DFT (r2SCAN) predicts that SrNi4Ga8 (space group I4/mmm) has a strontium electric field gradient (Vzz) of 3.59 ×10²¹ V/m², a ηQ(Sr) of 0.00, a size of the Sr NMR quadrupolar coupling CQ of 26.5 MHz, a highest-frequency Sr NQR line of 4.41 MHz, a nickel electric field gradient (Vzz) of -2.69 ×10²¹ V/m² and a ηQ(Ni) of 0.32.

DFT (r2SCAN) predicts that MgPbGeO4 (space group Pmc21) has an atomic volume of 12.9 Å³/atom.

DFT (r2SCAN) gives LaPd8In2 (space group C2/m) a (ρλ)_max (worst transport axis) of 21.9 ×10⁻¹⁶ Ω m².

hybrid DFT (HSE06) predicts that Mg on Y's site in Y5ScN6 (space group C2/m) (site 4g at 0 0.34 0) has a (0/−1) thermodynamic transition level above the valence band edge of 0.00 eV and a (0/−1) thermodynamic transition level below the conduction band edge of 1.07 eV.

r2SCAN+U predicts that brownmillerite-type Ca2Co2O5 (space group Pbcm) has an average QTAIM atomic volume of Ca of 11.4 Å3, an average QTAIM atomic volume of Co of 8.8 Å3 and an average QTAIM atomic volume of O of 13.3 Å3.

DFT (r2SCAN) predicts that K2NHS2O6 (space group C2/c) has an electron effective mass of 0.56 m₀.

r2SCAN+rVV10 predicts that Ba3CaSe4 (space group Cmmm) has an average on-site force constant of Ba of 76 N/m, an average on-site force constant of Ca of 48 N/m and an average on-site force constant of Se of 64 N/m.

hybrid DFT (HSE06) gives a neutral vacancy on the Co sublattice (VCo) in double perovskite Sr2CoOsO6 (space group I4/m) (supercell of 40 atoms) a total magnetization of the cell of 17 Bohr magnetons and a maximum local spin moment of 3.150 Bohr magnetons.

SOGGA11 predicts that In2Si (space group C2/m) has an E_f of 0.17 eV per atom.

DFT (r2SCAN) predicts that Y8C3OS4 (space group R-3m) has a L* value of 59, a CIELAB a* of -3, a yellowness (b*) of 1 and a chroma C* of 3.

r2SCAN+rVV10 gives Rb2TeBr4F2 (space group C2/m) a ΔE_hull of 72 meV atom⁻¹, a cohesive energy Ec of 2.95 eV per atom, a D_calc of 4.19 g/cm³ and a ΔEf with SOC of -1.623 eV per atom.

hybrid DFT (HSE06) predicts that Na2Cu2ZrSe4 (space group C2/m) has a computed band-gap energy of 0.39 eV.

r2SCAN+rVV10 shifted to the HSE06 gap predicts that Rb2ReBr5Cl (space group I4mm) has an E_onset (direct absorption, α = 1/μm) of 3.08 eV, a computed absorption onset relative to the band gap of 0.42 eV, an E_onset (direct absorption, α = 10/μm) of 3.13 eV, a coefficient of direct absorption for 589 nm light of 0.00 per μm and an ideal solar cell efficiency for a 0.5 μm thick absorber with direct absorption only of 2.8 %.

r2SCAN+U shifted to the HSE06 gap predicts that SrV2O4 (space group Pmmn) has a computed absorption onset relative to the band gap of 0.29 eV, an E_onset (direct absorption, α = 10/μm) of 2.94 eV, a coefficient of direct absorption for 589 nm light of 0.00 per μm and an ideal solar cell efficiency for a 0.5 μm thick absorber with direct absorption only of 6.5 %.

r2SCAN + spin-orbit coupling gives CaMnIn5 (space group P4/mmm) a magnetocrystalline anisotropy constant of 0.11 MJ/m³, an E_MCA of 0.12 meV per magnetic atom, a dimensionless magnetic hardness (κ) of 1.50, a theoretical maximum energy product of 12 kJ/m³ and a spin part of the magnetisation of 0.25 T.

r2SCAN + spin-orbit coupling gives TiNi7 (space group P-6m2) a Ti orbital moment for magnetization along the c axis of -0.005 Bohr magnetons and an orbital moment per Ti atom (M ∥ a) of -0.006 Bohr magnetons.